r²SCAN predicts that CaNi2Si in Cmcm has a hull distance of 39 meV per atom, an E_coh of 4.52 eV atom⁻¹, a Fermi-level density of states of 0.37 per eV per atom, a γ_band of 3.48 mJ/(mol K²) and a density ρ of 4.62 g/cm3.